Formula	Space group	Theory	Result
LaNi4Si4	I4/m	DFT (r2SCAN)	5d-projected local density of states at the Fermi level per eV per lanthanum atom 1.32; 4f-projected local density of states at the Fermi level per eV per lanthanum atom 0.073; 3d-projected local density of states at the Fermi level per eV per nickel atom 0.24; 3p-projected local density of states at the Fermi level per eV per silicon atom 0.18
Rh₂TaIn	Pmmm, no. 47	DFT (r2SCAN)	4d-projected local density of states at the Fermi level per eV per rhodium atom 0.55; 5d-projected local density of states at the Fermi level per eV per tantalum atom 0.93; 5s-projected local density of states at the Fermi level per eV per indium atom 0.020; 5p-projected local density of states at the Fermi level per eV per indium atom 0.26
GdPtSi	I4₁md, no. 109	DFT (r2SCAN)	5d-projected local density of states at the Fermi level per eV per gadolinium atom 0.62; 4f-projected local density of states at the Fermi level per eV per gadolinium atom 0.038; 5d-projected local density of states at the Fermi level per eV per platinum atom 0.23; 3p-projected local density of states at the Fermi level per eV per silicon atom 0.48
Ba₃AuSi₂	P2₁/c, no. 14	DFT (r2SCAN)	5d-projected local density of states at the Fermi level per eV per barium atom 0.65; 5d-projected local density of states at the Fermi level per eV per gold atom 0.049; 3p-projected local density of states at the Fermi level per eV per silicon atom 0.19